Formula	Symmetry	Method	Energy above the convex hull [meV per atom]	Cohesive energy (E_coh) [eV atom⁻¹]	N(E_F) [per eV per atom]	γ_band [mJ/(mol K²)]	Density ρ [g/cm^3]	measured
CuS	#216	DFT (r2SCAN)	15	3.70	0.82	3.88	4.61	CuS (P63/mmc): cohesive energy 668 kJ/mol, or 3.46 eV per atom (heats of formation); CuS (hexagonal, P63/mmc): density 4.6 g/cm³ (298 K)